According to AM05, CeRhAs (Pnma) has a formation energy of -1.11 eV per atom.
At the r²SCAN level, YScAs (I4/mmm) shows a formation energy of -1.16 eV per atom.
At the r2SCAN+U level, Rb₄V₃F₁₀ (I4/mmm) shows a formation energy of -3.06 eV per atom.
According to r²SCAN, C15 LuNi₂ has a formation energy of -0.47 eV per atom.